Calculated properties

r2SCAN gives Zn4Ag3Pt2 (C2/m) a volume of the conventional unit cell of 271.4 Å³ and a number of formula units Z of 2. r2SCAN+rVV10 predicts that TaNaCl6 (P-31c) has a volume of the conventional unit cell of 408.0 Å³, a number of atoms in the cell of 16 and a volume per atom of 25.50 Å³. r2SCAN+rVV10 predicts that K2HAt (Pnma) has a volume of the conventional unit cell of 517.8 Å³ and a number of atoms in the cell of 16. r2SCAN+rVV10 gives Tl4O3 (P21/m) a volume of the conventional unit cell of 270.1 Å³, a number of atoms in the cell of 14 and a volume per atom of 19.29 Å³. revPBE gives Nb3TaN4 (Imm2) a volume of the conventional unit cell (16 atoms) of 177.2 Å³. r2SCAN gives CuRu2Zr3 (P4/mmm) a volume of the conventional unit cell of 103.9 Å³, a number of formula units Z of 1 and a volume per atom of 17.31 Å³. PBEsol gives Hg3SnZn2Mg2Te8 (C2) a volume of the conventional unit cell of 1078 Å³, a number of formula units Z of 2 and a volume per atom of 33.68 Å³. PBEsol predicts that ScAlO3 (Pm-3m) has a volume of the conventional unit cell of 46.99 Å³, a number of formula units Z of 1 and a volume per atom of 9.397 Å³. r2SCAN predicts that Sc5In3N8 (P3m1) has a volume of the conventional unit cell of 223.8 Å³ and a number of formula units Z of 1. PBE predicts that CdBe3S2Te2 (R3m) has a volume of the conventional unit cell (hexagonal axes, 24 atoms) of 513.7 Å³ and a volume per atom of 21.40 Å³. PBEsol predicts that NbTa2Sr3O9 (P-3m1) has a volume of the conventional unit cell (Z = 1) of 194.8 Å³ and a volume per atom of 12.99 Å³. PBEsol gives InFe3 (P63/mmc) a volume of the conventional unit cell (8 atoms) of 106.1 Å³ and a volume per atom of 13.27 Å³. HISS+SOC gives Hf2CP (P63/mmc) a volume of the conventional unit cell of 120.2 Å³ and a number of formula units Z of 2. r2SCAN+U+rVV10 predicts that Fe9(OH)27·5H2O (P1) has a volume of the conventional unit cell (Z = 1) of 623.2 Å³. PBE predicts that TiBiLaO6 (P312) has a volume of the conventional unit cell (9 atoms) of 132.0 Å³. r2SCAN gives InAlFe3Si3 (P-1) a volume of the conventional unit cell (16 atoms) of 204.9 Å³. PBEsol predicts that GeSi2 (Pmna) has a volume of the conventional unit cell of 251.9 Å³ and a number of formula units Z of 4. r2SCAN+U predicts that V2Mg3O5 (P21/m) has a volume of the conventional unit cell of 192.6 Å³ and a number of formula units Z of 2. PBEsol predicts that Zn2AgLa (Fm-3m) has a volume of the conventional unit cell (16 atoms) of 318.2 Å³. PBEsol predicts that Pt3PdGe8 (Pm-3m) has a volume of the conventional unit cell (Z = 1) of 216.1 Å³. PBE predicts that cubic GeS (Fm-3m) has a volume of the conventional unit cell of 162.2 Å³ and a number of atoms in the cell of 8. MACE-MPA-0 (machine-learned potential) predicts that AlInAsSb (Pmm2) has a volume of the conventional unit cell of 117.7 Å³ and a number of formula units Z of 1. SCAN predicts that cubic Laves phase PbAu2 has a volume of the conventional unit cell of 505.7 Å³, a number of formula units Z of 8 and a volume per atom of 21.07 Å³. r2SCAN+U gives Cu2CoSiO5 (C2/c) a volume of the conventional unit cell of 381.2 Å³ and a number of atoms in the cell of 36.